matlockite-type BaClF (No. 129) was studied in r²SCANh, where its Debye temperature θ<sub>D</sub> equals 250 K.